r2SCAN gives Ca3 O12 Ru4 Sr1 (Pm, monoclinic) a distance to the convex hull of 8 meV per atom, a cohesive energy of 5.43 eV atom⁻¹, a N(EF) of 0.34 per eV per atom, a band value of the electronic specific heat coefficient of 16.0 mJ/(mol K²) and a density ρ of 5.78 g/cc.
PBEsol+DMFT predicts that a (100) slab of Ga1 Hf1 V1 (P4/nmm, tetragonal) (3.7 Å film) has a Sommerfeld parameter γ of 14.754 mJ/(mol K²).